- monoclinic AuBr$_{4}$Rb (space group #14): r²SCAN+rVV10 crystallographic density D$_{x}$ 5.11 g cm⁻³, ΔE vs. competing phases -26 meV per atom, energy of cohesion 2.62 eV/atom; vs observed: AuBr4Rb (phase not stated): density = 4.92 g/cm³ (pycnometry)
- orthorhombic Lu$_{2}$O$_{2}$S (space group #62): r²SCAN crystallographic density D$_{x}$ 8.95 g cm⁻³, ΔE vs. competing phases 105 meV per atom, energy of cohesion 6.81 eV/atom; vs observed: Lu2O2S (P-3m1): density = 8.9 g/cm³
- α-cristobalite SiO2 (space group P41212): r²SCAN crystallographic density D$_{x}$ 2.32 g cm⁻³, ΔE vs. competing phases 7 meV per atom, energy of cohesion 6.46 eV/atom; vs observed: density = 2.26 g/cm³ (cristobalite, X-ray density, phase in fly ash sintered at 1200 C, X-ray diffraction), cohesive energy = 6.377 eV per atom (α-cristobalite, 0 K)
- orthorhombic BBeTi (space group #62): PBE crystallographic density D$_{x}$ 3.87 g cm⁻³, ΔE vs. competing phases 115 meV per atom, energy of cohesion 5.61 eV/atom, density of states at the Fermi level 0.64 per eV per atom
- cubic Os$_{2}$SiTi (space group #225): r²SCAN crystallographic density D$_{x}$ 14.02 g cm⁻³, ΔE vs. competing phases -73 meV per atom, energy of cohesion 7.10 eV/atom, density of states at the Fermi level 0.01 per eV per atom
- orthorhombic Li$_{2}$O$_{3}$Ti (space group #71): r²SCAN crystallographic density D$_{x}$ 3.56 g cm⁻³, energy of cohesion 5.58 eV/atom; vs observed: Li2O3Ti (C2/c): density = 3.46 g/cm³
- trigonal BrFeY (space group #164): r²SCAN+rVV10 crystallographic density D$_{x}$ 5.28 g cm⁻³, ΔE vs. competing phases 44 meV per atom, energy of cohesion 4.52 eV/atom, density of states at the Fermi level 0.32 per eV per atom
- monoclinic AuClI$_{2}$ (space group #8): r²SCAN+rVV10 crystallographic density D$_{x}$ 6.21 g cm⁻³, energy of cohesion 2.13 eV/atom
- orthorhombic EuIn$_{2}$ (space group #74): PBE crystallographic density D$_{x}$ 7.36 g cm⁻³, ΔE vs. competing phases 33 meV per atom, energy of cohesion 2.66 eV/atom, density of states at the Fermi level 0.69 per eV per atom
- orthorhombic FIPb (space group #62): r²SCAN crystallographic density D$_{x}$ 7.01 g cm⁻³, ΔE vs. competing phases 13 meV per atom, energy of cohesion 3.31 eV/atom
- NbRu3C (space group Pm-3m): r²SCAN crystallographic density D$_{x}$ 10.36 g cm⁻³, energy of cohesion 6.64 eV/atom, density of states at the Fermi level 0.701 per eV per atom
- Sr2Bi5O8Cl3 (space group P4mm): r²SCAN+rVV10 crystallographic density D$_{x}$ 7.26 g cm⁻³, ΔE vs. competing phases 29 meV per atom, energy of cohesion 4.29 eV/atom
- monoclinic Mo$_{2}$S$_{5}$W (space group #8): r²SCAN+rVV10 crystallographic density D$_{x}$ 5.75 g cm⁻³, ΔE vs. competing phases 206 meV per atom, energy of cohesion 5.18 eV/atom
- HfMoP (space group P-62m), no spin: r²SCAN crystallographic density D$_{x}$ 10.83 g cm⁻³, energy of cohesion 6.16 eV/atom, density of states at the Fermi level 0.335 per eV per atom
- orthorhombic CF$_{2}$NP (space group #31): r²SCAN+D4 crystallographic density D$_{x}$ 1.93 g cm⁻³, ΔE vs. competing phases 605 meV per atom
- monoclinic Br$_{2}$FeIRb (space group #8): r²SCAN crystallographic density D$_{x}$ 3.40 g cm⁻³, ΔE vs. competing phases 77 meV per atom, energy of cohesion 2.94 eV/atom